compound; symmetry; system; method; remark; result
Ta2WMo8; C2/m; -; r2SCAN; -; cell volume per atom 16 Å³/atom
La3BiO7; Cmcm; -; r2SCAN; -; "mean Bader basin volume V_Bader of La 18.8 Å^3; mean Bader basin volume V_Bader of Bi 13.0 Å^3; mean Bader basin volume V_Bader of O 15.2 Å^3"
RbAu(SO4)2; P-1; -; r2SCAN; -; "K/μ 1.90; v_l 2.95 km s⁻¹; S-wave velocity V_S 1.64 km s⁻¹; Debye velocity 1.83 km s⁻¹; Debye temperature (Θ_D) 222 K; minimum lattice thermal conductivity 0.57 W/mK"
Li2GeS3 (lithium metathiogermanate); Cmc2_1; -; r2SCAN; -; net spin moment 0.0 μB/atom
ZrRh2Li; P4/mmm; -; HSE06; without LO-TO splitting; maximum zone-center phonon frequency (no LO-TO splitting) 451 cm-1
BiRh(SeO3)3; P2_12_12_1; -; HSE06; -; "calculated direct band gap 3.41 eV; calculated energy gap including spin-orbit interaction 3.06 eV; calculated E_g^dir (with SOC) 3.08 eV"
Cu2PdSe3; C2/m; -; r2SCAN; -; "plasma frequency 2.73 eV; Fermi velocity v_F (rms) 2.79 ×10⁵ m/s; figure of merit ρ_0λ 20.2 ×10⁻¹⁶ Ω m²; lowest plasma frequency ω_p 2.12 eV; max. plasma freq. 3.24 eV; figure of merit ρλ along the optimal transport axis 14.1 ×10⁻¹⁶ Ω m²"
C17H12Cl4N2O4; P-1; -; r2SCAN+rVV10; -; "C 2p orbital occupancy per atom 2.6; carbon 2p band centre (filled states only, valence band top at zero) -5.04 eV; H 1s orbital occupancy per atom 0.6; hydrogen 1s band centre (filled states only, valence band top at zero) -6.68 eV; O 2p orbital occupancy per atom 4.7; oxygen 2p band centre (filled states only, valence band top at zero) -3.66 eV"
Sc2Nb3Ge3; Amm2; -; r2SCAN; -; "modulus of rigidity (G) 81.0 GPa; Young modulus 204 GPa; Poisson's ratio 0.26; mass density 6.77 g/cm^3; bulk modulus under hydrostatic loading 140 GPa; elastic anisotropy (universal index) 0.25"
Sr3In9Al2; Immm; -; r2SCAN; -; "mean Bader charge on strontium atoms 1.34 e; mean Bader charge on indium atoms -0.46 e; mean Bader charge on aluminum atoms 0.05 e"
Ta6Mo5Ir; Immm; -; r2SCAN; -; "mean Bader basin volume V_Bader of Ta 14.8 Å^3; mean Bader basin volume V_Bader of Mo 17.4 Å^3; mean Bader basin volume V_Bader of Ir 21.9 Å^3"
YAuBi2; P4/nmm; -; r2SCAN+rVV10; -; "mean Bader charge on yttrium atoms 1.67 e; mean Bader charge on gold atoms -0.82 e; mean Bader charge on bismuth atoms -0.43 e"
CaN2F2; C2/m; (1 0 -2) face, NF-terminated, with Ca beneath, from the bulk band edges; r2SCAN+rVV10; -; VBM depth below vacuum 8.6 eV
TiCo2Ge; Fm-3m; +2% biaxial strain in (110), no Poisson relaxation; r2SCAN; without LO-TO splitting; maximum zone-center phonon frequency (no LO-TO splitting) 252 cm-1
CaNi; R-3m; -; r2SCAN+rVV10; -; B_0 35 GPa
Cs2NpPu2Se6; C2/m; -; r2SCAN+rVV10; -; "effective density of states for holes at T = 300 K 1.3e+21 per cm³; VB1–VB2 splitting in the spin channel of the VBM 0.00 eV; energy offset to the valence-band maximum of the other spin channel 1.20 eV"
Mn3IrTe8; R-3m; -; r2SCAN + spin-orbit coupling; -; "magneto-crystalline anisotropy energy density K_MCA 1.44 MJ/m³; E_MCA 0.96 meV per magnetic atom; μ₀H_a 11 T; magnetic hardness parameter κ 4.23; theoretical limit of the magnetic energy product (BH)_max 20 kJ/m³; net spin magnetization 0.32 T"
CdSiN2; I-42d; CB electrons; HSE06 + spin-orbit coupling; -; "maximum power factor per unit relaxation time (PF/τ) at 300 K 2.4 ×10¹⁰ W/(m K² s); maximum power factor per unit relaxation time (PF/τ) at 600 K 6.5 ×10¹⁰ W/(m K² s); maximum power factor per unit relaxation time (PF/τ) at 900 K 12 ×10¹⁰ W/(m K² s)"
C12H24Ca2CoN6O24; P-1; -; r2SCAN+U+rVV10; -; "K/μ 2.08; v_l 4.73 km s⁻¹; S-wave velocity V_S 2.56 km s⁻¹; Debye velocity 2.86 km s⁻¹; Debye temperature (Θ_D) 403 K; minimum lattice thermal conductivity 1.2 W/mK"
PdZn contact on SiGe(110); -; -; r2SCAN; -; γ_int 0.68 J/m^2
BaSr2Cu3O6; P6/mmm; -; r2SCAN+U, by a search for non-collinear orders; -; total magnetization from a noncollinear calculation 0.00 μB per formula unit
Ba3MnTa2O9 (barium manganese tantalate); P-3m1; -; r2SCAN+U; -; electron band mass 1.10 m_e
La2Cl5; P2_1/m; -; HSE06; -; calculated band gap 1.3 eV
scandium aluminate perovskite; Pnma; antisite scandium on the aluminum sublattice; r2SCAN with HSE06 band edges; -; FWHM at 300 K of the luminescence from hole capture by a centre of charge -1 0.51 eV